Calculated properties

At the r2SCAN meta-GGA level, Y2ZrIn (space group P4/mmm) shows an energy above hull of 128 meV/atom, a cohesive energy of 4.33 eV/atom, a states at Fermi level of 0.66 per eV per atom, an unenhanced Sommerfeld coefficient of 6.28 mJ/(mol K²) and a density of 5.78 g/cm³.
According to harmonic phonons (r²SCAN, with PBEsol's Born charges), hexagonal gadolinium indate (GdInO3) has a ratio of the lowest phonon gap's upper edge to its lower (1 if there is no gap) by r2SCAN of 1.06, a zero-point energy by r2SCAN of 56.9 meV per atom, a vibrational entropy at 298 K by r2SCAN of 111.5 J/(mol K) and a harmonic heat capacity at 298 K by r2SCAN of 101.5 J/(mol K).
According to r2SCAN meta-GGA, Hf2MnPt (space group P4/mmm) has an energy above hull of 155 meV/atom, a cohesive energy of 5.95 eV/atom, a states at Fermi level of 0.80 per eV per atom, an unenhanced Sommerfeld coefficient of 7.52 mJ/(mol K²), a density of 14.17 g/cm³ and a formation energy with spin-orbit coupling of -0.546 eV/atom.
At the r2SCAN meta-GGA level, BaPt4Al4 (space group I4/m) shows an energy above hull of 32 meV/atom, a cohesive energy of 5.38 eV/atom, a states at Fermi level of 0.31 per eV per atom, an unenhanced Sommerfeld coefficient of 6.57 mJ/(mol K²), a density of 9.58 g/cm³ and a formation energy with spin-orbit coupling of -1.002 eV/atom.
At the r2SCAN meta-GGA level, La2Ir9Al16 (space group Immm) shows an energy above hull of 2 meV/atom, a cohesive energy of 5.73 eV/atom, a states at Fermi level of 0.30 per eV per atom, an unenhanced Sommerfeld coefficient of 19.2 mJ/(mol K²), a density of 9.24 g/cm³ and a formation energy with spin-orbit coupling of -0.928 eV/atom.
According to PBEsol+DMFT, RhPd3 (space group Cmmm) has an electronic heat capacity coefficient γ of 19.576 mJ/(mol K²).
At the r²SCAN+rVV10 level, AlCr3VTe8 (space group R3m) shows an energy above hull of 30 meV/atom, a cohesive energy of 3.53 eV/atom, a states at Fermi level of 0.18 per eV per atom, an unenhanced Sommerfeld coefficient of 5.5 mJ/(mol K²), a density of 5.96 g/cm³ and a formation energy with spin-orbit coupling of -0.457 eV/atom.
At the PBEsol+DMFT level, Pd4Ni (space group I4/mmm) (+1% uniaxial strain along [110]) shows an electronic heat capacity coefficient γ of 43.420 mJ/(mol K²).
At the r2SCAN meta-GGA level, Ca2FeRhO6 (space group P-1) shows an energy above hull of 55 meV/atom, a cohesive energy of 5.17 eV/atom, a states at Fermi level of 0.30 per eV per atom, an unenhanced Sommerfeld coefficient of 7.0 mJ/(mol K²) and a density of 5.01 g/cm³.
According to r2SCAN meta-GGA, MnFe5 (space group Cmmm) has an energy above hull of 84 meV/atom, a cohesive energy of 4.34 eV/atom, a states at Fermi level of 0.76 per eV per atom, an unenhanced Sommerfeld coefficient of 10.80 mJ/(mol K²) and a density of 7.53 g/cm³.
At the r2SCAN meta-GGA level, YV2Ge2 (space group I4/mmm) shows an energy above hull of 15 meV/atom, a cohesive energy of 4.87 eV/atom, a states at Fermi level of 0.42 per eV per atom, an unenhanced Sommerfeld coefficient of 4.90 mJ/(mol K²) and a density of 6.35 g/cm³.
At the r2SCAN meta-GGA level, YAu3 (space group Pmmn) shows an energy above hull of 0.0 meV/atom, a cohesive energy of 4.36 eV/atom, a states at Fermi level of 0.32 per eV per atom, an unenhanced Sommerfeld coefficient of 3.00 mJ/(mol K²), a density of 14.24 g/cm³ and a formation energy with spin-orbit coupling of -0.760 eV/atom.
According to r²SCAN+rVV10, a-Al0.8B0.2O1.5 (remark: a learned potential made the glass) has a vibrational entropy at 300 K of 1.49 k_B per atom and a zero-point energy of 99.3 meV/atom.
According to r2SCAN meta-GGA, ZrPt5Si (space group P4/mmm) has an energy above hull of 0.0 meV/atom, a cohesive energy of 6.55 eV/atom, a states at Fermi level of 0.18 per eV per atom, an unenhanced Sommerfeld coefficient of 2.94 mJ/(mol K²), a density of 16.32 g/cm³ and a formation energy with spin-orbit coupling of -0.973 eV/atom.
At the PBEsol+DMFT level, Ni2Se3 (space group R-3m) (at 4.5 GPa) shows an electronic heat capacity coefficient γ of 5.430 mJ/(mol K²).
According to r2SCAN meta-GGA, SmNi2As2 (space group I4/mmm) has an energy above hull of 30 meV/atom, a states at Fermi level of 0.35 per eV per atom, an unenhanced Sommerfeld coefficient of 4.10 mJ/(mol K²) and a density of 8.52 g/cm³.
According to r2SCAN meta-GGA, WPt6Ag (space group P4/mmm) has an energy above hull of 13 meV/atom, a cohesive energy of 5.81 eV/atom, a states at Fermi level of 0.62 per eV per atom, an unenhanced Sommerfeld coefficient of 11.76 mJ/(mol K²), a density of 19.66 g/cm³ and a formation energy with spin-orbit coupling of -0.173 eV/atom.
According to r2SCAN meta-GGA, Pt2Ag2Au3 (space group C2/m) has an energy above hull of 46 meV/atom, a cohesive energy of 3.92 eV/atom, a states at Fermi level of 0.35 per eV per atom, an unenhanced Sommerfeld coefficient of 5.74 mJ/(mol K²), a density of 17 g/cm³ and a formation energy with spin-orbit coupling of -0.007 eV/atom.
At the r2SCAN meta-GGA level, matlockite-type lead fluorobromide (PbBrF) shows an isochoric heat capacity (50 K) of 37.2 J/(mol K), an isochoric heat capacity (100 K) of 57.6 J/(mol K), an isochoric heat capacity (200 K) of 69.3 J/(mol K), an isochoric heat capacity (298 K) of 72.3 J/(mol K), an isochoric heat capacity (600 K) of 74.1 J/(mol K) and an isochoric heat capacity (1000 K) of 74.7 J/(mol K).
At the PBEsol+DMFT level, ZrRuCo4 (space group F-43m) (-2% isotropic strain within the (001) plane) shows an electronic heat capacity coefficient γ of 70.44 mJ/(mol K²).
In experiments on Hf2AlC (P63/mmc), the density is 9.94 g/cm³ (theoretical density from lattice parameters). At the r2SCAN meta-GGA level, Hf2AlC (space group R-3m) shows an energy above hull of 62 meV/atom, a cohesive energy of 6.71 eV/atom, a states at Fermi level of 0.24 per eV per atom, an unenhanced Sommerfeld coefficient of 2.32 mJ/(mol K²), a density of 9.95 g/cm³ and a formation energy with spin-orbit coupling of -0.734 eV/atom.
According to r2SCAN meta-GGA, Ba3Al2Ge4 (space group C2/m) has an energy above hull of 0.0 meV/atom, a cohesive energy of 3.81 eV/atom, a states at Fermi level of 0.03 per eV per atom, an unenhanced Sommerfeld coefficient of 0.63 mJ/(mol K²) and a density of 5.14 g/cm³.
According to r2SCAN meta-GGA, Sc4CoPd (space group C2/c) has an energy above hull of 55 meV/atom, a cohesive energy of 4.53 eV/atom, a states at Fermi level of 0.78 per eV per atom, an unenhanced Sommerfeld coefficient of 10.98 mJ/(mol K²) and a density of 4.78 g/cm³.
At the r2SCAN meta-GGA level, Mo4Cr2Zn3C3 (space group C2/c) shows an energy above hull of 125 meV/atom, a cohesive energy of 4.73 eV/atom, a states at Fermi level of 0.40 per eV per atom, an unenhanced Sommerfeld coefficient of 11.3 mJ/(mol K²) and a density of 7.88 g/cm³.
At the r2SCAN meta-GGA level, Mg2CuAu (space group Fm-3m) shows an energy above hull of 40 meV/atom, a cohesive energy of 3.04 eV/atom, a states at Fermi level of 0.27 per eV per atom, an unenhanced Sommerfeld coefficient of 2.52 mJ/(mol K²), a density of 7.86 g/cm³ and a formation energy with spin-orbit coupling of -0.366 eV/atom.
Measurements on PdO (P42/mmc) find a standard entropy of 38.9 J/(mol K) (298.15 K). At the r2SCAN meta-GGA level, tetragonal PdO (space group P42/mmc) shows a vibrational entropy (50 K) of 2.8 J/(mol K), a vibrational entropy (100 K) of 10.6 J/(mol K), a vibrational entropy (200 K) of 26.6 J/(mol K), a vibrational entropy (298 K) of 40.4 J/(mol K), a vibrational entropy (600 K) of 70.4 J/(mol K) and a vibrational entropy (1000 K) of 94.6 J/(mol K).
At the r2SCAN meta-GGA level, Sc2Hf2Ir3 (space group R-3m) shows an energy above hull of 0.0 meV/atom, a cohesive energy of 7.05 eV/atom, a states at Fermi level of 0.31 per eV per atom, an unenhanced Sommerfeld coefficient of 5.11 mJ/(mol K²), a density of 12.78 g/cm³ and a formation energy with spin-orbit coupling of -1.030 eV/atom.
At the r²SCAN+rVV10 level, ordered MgSe0.75S0.25 (space group R3m) shows a vibrational entropy (50 K) of 7.4 J/(mol K), a vibrational entropy (100 K) of 20.4 J/(mol K), a vibrational entropy (200 K) of 44.0 J/(mol K), a vibrational entropy (298 K) of 61.2 J/(mol K), a vibrational entropy (600 K) of 94.2 J/(mol K) and a vibrational entropy (1000 K) of 119.2 J/(mol K).
At the PBEsol+DMFT level, MgTaRh2 (space group P4/mmm) shows an electronic heat capacity coefficient γ of 7.640 mJ/(mol K²).
At the PBEsol+DMFT level, Ni3In2Bi (space group P6/mmm) shows an electronic heat capacity coefficient γ of 10.452 mJ/(mol K²).
At the r2SCAN meta-GGA level, BaHf2O5 (space group C2/m) shows a vibrational entropy (50 K) of 20.8 J/(mol K), a vibrational entropy (100 K) of 60.8 J/(mol K), a vibrational entropy (200 K) of 135.2 J/(mol K), a vibrational entropy (298 K) of 193.6 J/(mol K), a vibrational entropy (600 K) of 316.8 J/(mol K) and a vibrational entropy (1000 K) of 414.4 J/(mol K).
At the r²SCAN+rVV10 level, a-In0.41Sn0.36Ga0.23O1.68 (remark: a learned potential made the glass) shows a vibrational entropy at 300 K of 2.49 k_B per atom and a zero-point energy of 66.0 meV/atom.